Computed values

Q: What does HSE06+D3 give for Br₂O₃Pb₄ [Pbam]?
A: The calculated smallest valence-to-conduction band separation at the same k-point is 2.57 eV, the calculated band gap with SOC is 2.51 eV, the D_calc is 8.06 g/cc and the decomposition energy ΔEd (compound minus competing phases) is 58 meV/atom.

Q: What does r²SCAN + spin-orbit coupling give for valence-band holes in Cl₂Cs₂H₆O₆Te [P2₁/c] (remark: The holes are so heavy that they may hop rather than move in bands, which the calculation assumes)?
A: The 900 K Seebeck coefficient when doped to 1e+18 carriers per cubic centimeter is 846 μV/K, the 900 K Seebeck coefficient when doped to 1e+19 carriers per cubic centimeter is 647 μV/K, the 900 K Seebeck coefficient when doped to 1e+20 carriers per cubic centimeter is 449 μV/K and the 900 K Seebeck coefficient when doped to 1e+21 carriers per cubic centimeter is 250 μV/K.

Task: estimate the r²SCAN+rVV10 result for a monoclinic AlGa₃N₄ (010) [wurtzite (11-20)]/tetragonal CuInS₂ (103) junction.
Answer: W_sep 1.09 J/m^2, closest atomic contact across the interface 1.79 angstrom and interfacial dipole -0.858 eV

Task: estimate the PBEsol result for Ni₂PbY [P6₃/mmc].
Answer: ΔEf -0.34 eV/atom

Q: What does r²SCAN+D3(BJ) give for GaInSe₆Zn₃ [R3m] (remark: doubtful: the cells may differ in a second way, such as a distortion that only some of them made, so their differences needn't come from the stated change)?
A: The calculated band-gap energy is 0.00 eV.

Task: estimate the HSE06 result for substitutional hafnium on the scandium site (Hf_Sc) in Al₃Sc₂Zn [R3̄m] (1 in 8).
Answer: density of electronic states g(E) within roughly 0.4 eV on either side of the Fermi level 0.523 states/eV per atom

Q: What does r²SCAN+rVV10 give for AuLa₂OP₂ [C2/m]?
A: The D_calc is 7.32 g/cc, the decomposition energy ΔEd (compound minus competing phases) is -58 meV/atom, the cohesion energy is 5.67 eV/atom and the density of states at the Fermi level is 0.03 per eV per atom.

Task: estimate the r²SCAN+rVV10 result for a face-centered cubic Pd (100)/monoclinic HfTe₃ (001) junction.
Answer: W_sep 2.09 J/m^2, closest atomic contact across the interface 2.57 angstrom and contact potential Vc 0.254 eV

Q: What does r2SCAN give for Co₄FeIr₁₅ [P4/mmm]?
A: The magnetization M is 0.00 Bohr magnetons per atom.

Q: What does r2SCAN give for La2P3N7 [C2/c]?
A: The dimensionless Fröhlich coupling strength for electrons is 2.16, the electron polaron binding energy is 151 meV and the effective LO phonon energy ħω_LO is 68 meV.

Q: What does r2SCAN give for Pt₃Se₈Ta₂ [Pbam]?
A: The effective mass of electrons is 0.59 m_0.

Q: What does HSE06 give for CaCoN₄Np₂ [Cmcm]?
A: The calculated smallest valence-to-conduction band separation at the same k-point is 0.17 eV.

Q: What does r²SCAN+U give for Mg2MoO4 [P4122]?
A: The linear pressure coefficient of Eg is -7.6 meV/GPa, the calculated band gap volume deformation potential is 1.15 eV, the calculated aV (lowest direct gap) is 1.14 eV, the logarithmic derivative of the magnetic moment with respect to volume is 0.31 and the bulk modulus is 151 GPa.

Q: What does PBEsol give for Mg₂SSe [P4̄m2] (-3% uniaxial strain along [100])?
A: The effective mass of electrons is 0.23 m_0.

Q: What does r²SCAN with HSE06's shift give for amorphous As26Ge8Se66 (remark: a learned potential made the glass)?
A: The refractive index at 1550 nm is 2.687.

Task: estimate the PBE0 result for AlB₂GaP₄ [Pm] (-2.4% biaxial strain in the (100) plane, other dimensions held).
Answer: minimum optical phonon frequency ω_min at the Γ point (imaginary modes negative) 84.05 cm^-1

Q: What does r2SCAN give for FeO₄Rh [Cmmm]?
A: The D_calc is 6.22 g/cc and the cohesion energy is 4.71 eV/atom.

Task: estimate the HSE06 result for Au₃Bi₂FrK₂ [R3̄m].
Answer: calculated smallest valence-to-conduction band separation at the same k-point 1.35 eV, calculated band gap with SOC 0.98 eV and calculated minimum vertical band gap in the presence of SOC 0.98 eV

Task: estimate the PET-OMat-S (machine-learned potential) result for Cd₂OTe [I4̄2d] (+3% biaxial strain in the (001) plane, other dimensions held).
Answer: minimum optical phonon frequency ω_min at the Γ point (imaginary modes negative) 44.44 cm^-1

Task: estimate the vdW-DF-cx result for BaNiSn₃ [I4mm] (-2% biaxial strain in the (001) plane).
Answer: density of electronic states g(E) within roughly 0.2 eV on either side of the Fermi level 0.335 states/eV per atom, strain energy 8.067 meV/atom and direction-averaged in-plane stress σip (positive for tension) -2.658 GPa

Task: estimate the HSE06 result for AgMoO₅Tl [C2/c].
Answer: calculated smallest valence-to-conduction band separation at the same k-point 2.49 eV, calculated band gap with SOC 2.35 eV and calculated minimum vertical band gap in the presence of SOC 2.47 eV

Task: estimate the r²SCAN with HSE06 band edges result for F vacancy in SrMgSbF [P4/nmm].
Answer: ZPL position for hole capture by a center of charge 0 1.23 eV, lattice reorganization energy λ (h⁺ capture, initial q = 0) 0.56 eV, average phonon energy ⟨ħω⟩ for hole trapping at a defect of charge 0 19 meV, Huang–Rhys factor S (lower bound, hole capture, q = 0) 28.9, ΔEb (classical, nonradiative hole capture, q = 0) 0.20 eV and Eem (radiative h⁺ capture, initial charge 0) 0.67 eV

Task: estimate the r2SCAN result for Mg₂SSe₂Zn [Cmc2₁].
Answer: RMS atomic displacement (Mg, a axis, 298 K) 0.114 angstrom, rms displacement u_rms of Mg along [010] at T = 298 K 0.116 angstrom, u_rms of Mg along c at 298 K 0.125 angstrom, RMS atomic displacement (Zn, a axis, 298 K) 0.117 angstrom, rms displacement u_rms of Zn along [010] at T = 298 K 0.112 angstrom and u_rms of Zn along c at 298 K 0.115 angstrom

Q: What does r2SCAN give for Al₂NO₅ThY [Pmc2₁]?
A: The K0 is 209 GPa.